| Formula | Space group | System | Method | Remark | Result | experimental value |
|---|---|---|---|---|---|---|
| VSi$_2$O$_6$ | C2/c | - | r2SCAN+U | has imaginary modes | minimum phonon frequency (negative if imaginary) -297 cm^-1; phonon cut-off frequency ν$_{max}$ 1197 cm^-1; highest zone-center longitudinal optical phonon frequency 1197 cm^-1 | - |
| Sc3NiRu2In3 | P-62m | - | DFT (r2SCAN) | - | shear modulus G 33.2 GPa; modulus of elasticity in tension 91.1 GPa; Poisson's ratio ν 0.37; density ρ 7.49 g/cc; K 116 GPa; A^U 0.71 | - |
| NiCr$_3$S$_6$O$_{24}$ (10$\bar{1}$1) | R3 | O (out of SO) termination above O, S (out of SO) and O and, on the other side, O (out of SO) termination above Ni, S (out of SO) and 2 O | DFT (r2SCAN) | - | avg. surface energy γ$_s$ 0.96 J/m²; mean tensile surface stress averaged over in-plane directions -0.1 N/m | - |
| SiO$_2$ (110) | Cmc2$_1$ | - | r2SCAN+rVV10 | - | surface IP 7.5 eV | SiO2 (amorphous): surface ionisation energy = 9.4 eV |
| half-Heusler CoVSb | - | - | DFT (r2SCAN) | - | plasma energy 1.90 eV; rms band velocity at the Fermi level 1.50 ×10⁵ m/s; ρλ 22.5 ×10⁻¹⁶ Ω m²; current spin polarization 100 % | - |
| K$_2$SiC$_{23}$NPF$_{12}$ (010) | Pm | - | r2SCAN+rVV10 | - | surface energy γ 0.3 J/m² | - |
| CrTeS | P3m1 | - | r2SCAN+rVV10 | - | m(Cr) 2.61 μB; m(Te) -0.16 μB; m(S) -0.13 μB | - |
| clinopyroxene MnGeO$_3$ | - | temp. 300 K | r2SCAN+U | - | 50% thermal conductivity accumulation frequency at 100 nm grain size 80 cm^-1; 90% thermal conductivity accumulation frequency at 100 nm grain size 228 cm^-1 | - |